DFT-r2SCAN gives Au10GaZn6 in No. 162 a CIELAB lightness L* of 89, an a* value of -1, a CIE b* of 4 and a C* value in CIELAB color space of 4. r2SCAN shifted to the HSE06 gap+SOC predicts that CsPaH2F8 in P-3 has an E_onset (direct absorption, α = 1/μm) of 7.16 eV, a calculated blueshift of the absorption onset from the bandgap of 0.68 eV, an E_onset (direct absorption, α = 10/μm) of 7.91 eV, an α_direct at λ = 589 nm of 0.00 per μm and a limiting efficiency of a 0.5-micrometre-thick solar cell based on the direct absorption spectrum of 0.0 %. DFT (LDA) gives C3Si3Sn2 in No. 35 a frequency of the lowest Γ-point optical mode (negative values denote imaginary frequencies) of -127.8 1/cm. DFT-PBEsol predicts that YAuO2 in P63/mmc (-1.5% uniaxial strain along [11-20]) has a calculated band gap E_g of 2.52 eV. HSE06+SOC gives free holes in C2H3KN8O2 in No. 2 (remark: The holes are so heavy that they may hop rather than move in bands, which the calculation assumes) a S at carrier concentration 1e+18 cm⁻³ and T = 300 K of 689 μV K⁻¹, a S at carrier concentration 1e+19 cm⁻³ and T = 300 K of 491 μV K⁻¹, a S at carrier concentration 1e+20 cm⁻³ and T = 300 K of 293 μV K⁻¹ and a S at carrier concentration 1e+21 cm⁻³ and T = 300 K of 98 μV K⁻¹. DFT-r2SCAN predicts that MnN3Sr2 in No. 2 (T = 600 K) has an a-axis κ_ph within one 100 nm crystallite of 1.2 W/(m K), a κ_L along b in a single 100 nm grain of 1.7 W/(m K) and a κ_L ∥ c (within one 100 nm grain) of 1.8 W/(m K). DFT-PBEsol predicts that Mg2SSe4TeZn4 in No. 12 (in the Mg2Cd4TeSSe4 lattice) has a frequency of the lowest Γ-point optical mode (negative values denote imaginary frequencies) of -116.0 1/cm. DFT-r2SCAN gives Au4InSn3Sr2 in No. 115 an interband imaginary permittivity ε″ at 3 eV of 10 and an interband imaginary permittivity ε″ at 5 eV of 5.3. r2SCAN with HSE06 band edges gives the Zn_i defect in ordered Mg0.25Zn0.75Se in No. 215 (remark: further charges may be stable) an E_ZPL (hole capture, initial charge 0) of 1.97 eV, a relaxation energy for hole capture in charge state 0 of 0.32 eV, a vertical emission energy for radiative hole capture by the 0 state of 1.65 eV and an emission bandwidth at 300 K for hole capture by a center of charge 0 of 0.32 eV. r2SCAN+rVV10 with HSE06 band edges predicts that strontium molybdate (001) (I41/a) covered by potassium oxide (111) (Fm-3m) has a VBO (film − the substrate) of 4.06 eV and a CBO (film − the substrate) of 2.09 eV. DFT-r2SCAN predicts that the neutral V_Cu defect in kiddcreekite Cu6S8SnW (Cu-rich) has an E_form of 0.92 eV. r2SCAN+rVV10 predicts that the interface between gold(001) and monoclinic tungsten trioxide-type tungsten trioxide (001) (remark: this method failed a lab check: a work of adhesion's change between two substrates) has a separation work of 0.50 J/m², a work of adhesion (lesser of the work of separation and twice the metal surface energy) of 0.50 J/m² and a contact angle of 130 degrees.